HSEsol gives kesterite CZGSe a total magnetization of 0.00 μB per formula unit. GGA-PBE predicts that EuAgAs [P63/mmc] has a net moment per formula unit of 7.00 μB. r2SCAN+rVV10 predicts that Sr2P2Se6 [P2_1/c, monoclinic] has a total magnetic moment of 0.00 μB per formula unit. r2SCAN+U predicts that Mg3FeO4 [C2/m, monoclinic] has a net moment per formula unit of 0.00 μB. r2SCAN+rVV10 predicts that Rb2CoTiS4 [Fddd, orthorhombic] has a net magnetic moment per f.u. of 0.00 Bohr magnetons. GGA-PBEsol predicts that CrB-type ZrAl [Cmcm] has a magnetic moment of 0.00 μB/formula unit. TPSSh gives CuCd2As2O8 [P-1] (remark: other calculations of this phase find no net moment) a magnetic moment of 1.00 μB/formula unit. r2SCANh predicts that Ca35WN12Te18 [P1, triclinic] has a total magnetic moment of 0.00 μB per formula unit. r²SCAN gives IrBi2 [P2_1/c, monoclinic] a total magnetic moment of 0.00 μB/formula unit. r²SCAN gives BaAl2 [P6/mmm, hexagonal] a total magnetic moment per formula unit of 0.00 μB. r2SCAN+rVV10 gives ScGa2Cl4F [P4/mmm] a net magnetic moment of 0.00 μB per formula unit. r2SCAN+U predicts that Ag2CuO2 [Immm, orthorhombic] has a total magnetization of 0.00 μB per formula unit. r²SCAN gives Ta5VAu2 [P-4m2, tetragonal] (remark: another spin order may be lower) a net moment per formula unit of 2.14 μB. r²SCAN predicts that MgAg3Al [P2_1/c, monoclinic] has a magnetic moment of 0.00 μB/formula unit. r2SCAN+U gives Cs2Cr(NO3)5 [P3_221, trigonal] a magnetic moment per formula unit of 3.00 μB. revTPSS gives TaRuO4 [Cmmm] a magnetic moment of 0.98 μB per formula unit.